Calculated properties

According to r2SCAN+U, potassium chromite [#166] (temperature: 600 K) has a frequency at 50% cumulative lattice thermal conductivity for 100 nm grains of 167 cm⁻¹ and a frequency at 90% cumulative lattice thermal conductivity for 100 nm grains of 314 cm⁻¹.
At the r2SCAN+rVV10 with HSE06 band edges level, the LiO (0001)/KNO$_3$ (11$\bar{2}$0) interface shows a VBO (LiO − KNO$_3$) of 2.47 eV and a CBO (LiO − KNO$_3$) of 1.78 eV.
According to r2SCAN, Ca$_2$Cu$_{15}$Al$_2$ [#166] has a Re(ε) at 633 nm of -12 and an Im(ε) at 633 nm of 10.
At the r2SCAN level, NbRh6Ir2 [C2/m] shows a density of states at the Fermi energy including spin-orbit interaction of 1.03 per eV per atom and an E$_{coh}$ (SOC) of 5.86 eV atom⁻¹.
According to SevenNet-l3i5 (machine-learned potential), Cu$_2$HfS$_3$ [#11] has a Voigt–Reuss–Hill shear modulus of 21.67 GPa, an isotropic Young's modulus in the Voigt–Reuss–Hill (VRH) scheme of 56.68 GPa, a ν$_H$ of 0.308, a polycrystalline longitudinal sound velocity of 3.657 km/s, a v$_t$ (polycrystal) of 1.926 km/s and a θ$_D$ from elastic constants of 240.1 K.
At the r2SCAN+rVV10 level, C14H6N2O4 [P-1] shows a per-atom electron population of the occupied N(2p) states of 3.7 and a band center ε_2p − E$_{VBM}$ of occupied N states of -5.68 eV.
At the LDA level, rock-salt TiC [Fm-3m] (+1% uniaxial strain along [111]) shows a D(E) averaged from about 0.2 eV below to about 0.2 eV above E$_F$ of 0.154 states/eV per atom, an average Fermi velocity of 5.358 10⁵ m/s, a strain energy of 1.327 meV atom⁻¹ and a uniaxial stress (tension positive) of 4.483 GPa.
According to r2SCAN+rVV10, C$_{22}$H$_{14}$N$_4$O$_4$ [#2] has a VB1–VB2 splitting of 0.42 eV.
According to PBEsol, Ti4FeAl2O [P-3m1] has an atomic volume of 13.7 Å³/atom.
According to r2SCAN, Ca$_2$Rh$_6$B [#225] has a volume-specific absorption cross-section σ$_{abs}$/V of a small sphere in H₂O (400–700 nm) of 19 μm²/μm³ and a volume-specific absorption cross-section σ$_{abs}$/V of a small sphere in H₂O (700–1350 nm) of 2.9 μm²/μm³.
According to r2SCAN with HSE06 band edges, a largely disordered Nb$_3$La gate on amorphous ZrO$_2$ (remark: a learned potential made the glass; doubtful) has a p-type Schottky barrier of 4.262 eV.
According to r2SCAN, the (001) Ta$_{14}$Ni$_{35}$Pd$_6$Cu surface [#6] (spin polarization neglected) has a surface energy per unit area of 1.77 J m⁻².
According to r2SCAN, Au$_5$GaAl [#74] has a Re(ε) at 633 nm of -21 and an Im(ε) at 633 nm of 13.
At the r2SCAN level, Ca$_2$PtIn$_3$ [#194] shows a modulus of elasticity in shear of 39.5 GPa, a Young's modulus of 99.0 GPa, a negative ratio of transverse to axial strain of 0.25, a density of 7.31 g/cm³, a bulk modulus of 66.9 GPa and a universal elastic anisotropy index of 0.16.
According to r2SCAN+rVV10, CdSb$_4$Se$_7$ [#164] has a band center ε_4p − E$_{VBM}$ of occupied Se states of -3.08 eV.
At the r2SCAN level, TiV$_{12}$Mo$_6$ [#2] shows a magnetic polarization J of 0.040 T and a DOS spin polarization at E$_F$ of -1 %.
At the r2SCAN level, LaScSn [#139] shows a g(E$_F$) of 0.55 per eV per atom.
According to r2SCAN+rVV10 shifted to the HSE06 gap, Cs2Pt3S4 [Fmmm] has an optical absorption edge at 1 μm⁻¹ (direct transitions only) of 2.77 eV, a calculated absorption onset energy minus bandgap of 0.16 eV, an optical absorption edge at 10 μm⁻¹ (direct transitions only) of 3.08 eV, a direct optical absorption coefficient α at λ = 589 nm of 0.00 per μm and a limiting efficiency of a 0.5-micrometre-thick solar cell based on the direct absorption spectrum of 6.9 %.
According to HSE06, Pb$_4$CdS$_5$ [#79] has a calculated smallest direct gap of 1.562 eV and a hole effective mass m$_h$* harmonically averaged over directions of 0.356 m0.
According to r2SCAN with spin–orbit coupling, CrGeWO$_6$ [#102] has a chromium orbital moment m$_{orb}$ for S ∥ c of -0.034 μ_B, a tungsten orbital moment m$_{orb}$ for S ∥ c of -0.128 μ_B, an orbital moment per Cr atom (M ∥ a) of -0.026 μ_B and an orbital moment per W atom (M ∥ a) of -0.097 μ_B.
According to PBEsol, K$_2$CaI$_3$Br [#8] has a compression modulus of 15 GPa.
According to r2SCAN, MnZn3Ga [C2/c] has an atomic volume of 14.5 Å³/atom.
At the HSE06+D3(BJ) level, Pd3Ta2S8 [P-3m1] shows a calculated band-gap energy of 2.00 eV.
At the r2SCAN+rVV10 with HSE06 band edges level, Fm-3m ErSb(100) on I-42d SiO2(001) (remark: this method failed a lab check: a barrier's change between two metals on one substrate; 4f levels left out) shows an n-type Schottky barrier of 3.00 eV and a p-type Schottky barrier of 4.83 eV.
According to HSE06, NaScSe$_2$ [#166] has a calculated band-gap energy of 2.21 eV.
At the r2SCAN level, ZrFeAl$_3$ [#62] shows a g(E$_F$) of 0.40 per eV per atom.
At the r2SCAN+U level, Nd$_2$CoMnO$_6$ [#14] (temperature: 300 K) shows a κ$_L$ of 5.8 W/m·K, an isotopically pure lattice thermal conductivity of 5.8 W/m·K, a phonon thermal conductivity κ$_{ph}$ in grains of size 100 nm of 3.6 W/m·K, a lattice thermal diffusivity α$_L$ of 2.1 mm²/s, a heat capacity at constant volume (C$_v$) of 2.83 MJ/(m³ K) and an anharmonic phonon line width in % of frequency (heat-capacity-weighted average) of 2.1.
At the r2SCAN level, BaHgPa$_2$O$_7$ [#119] shows an energy above the convex hull of 112 meV atom⁻¹, an energy of cohesion of 6.26 eV atom⁻¹, a density of 7.88 g/cm³ and an E$_{form}$ (SOC) of -3.082 eV atom⁻¹.
At the r2SCAN with spin–orbit coupling level, NbFeRuZn [I-4m2] shows an orbital moment per Ru atom (M ∥ a) of -0.005 μ_B.
At the MACE-MPA-0 (machine-learned potential) level, LuOH [#166] shows a softest optical mode frequency at q = 0 (negative if unstable) of 97.77 cm⁻¹.
At the HSE06 level, Nb$_3$Mo$_3$SnGe [#146] shows an elastic constant C$_{33}$ of 348.6 GPa, an elastic constant C$_{44}$ of 127.0 GPa, a ν$_H$ of 0.280, a polycrystalline longitudinal sound velocity of 6.241 km/s, a v$_t$ (polycrystal) of 3.450 km/s and a θ$_D$ from elastic constants of 449.6 K.
At the r2SCAN level, SrPt$_2$Zn$_2$ [#129] shows an unscreened intraband plasma energy of 4.07 eV, a minimum unscreened ħω_p over polarizations of 3.03 eV, a lowest plasmon frequency of 10.95 eV, a plasmonic FOM (−Re ε/Im ε) at 633 nm of 0.42, a solar absorptance at zero transmittance of 38 % and a visible light transmittance of a 10 nm film of 28 %.